1. Pm3̄m SrTiO₃(110)/R3̄m SrUO₄(112̄0): r2SCAN+rVV10 with HSE06 band edges VBM of SrTiO₃ relative to SrUO₄ 0.96 eV, CBM of SrTiO₃ relative to SrUO₄ 0.94 eV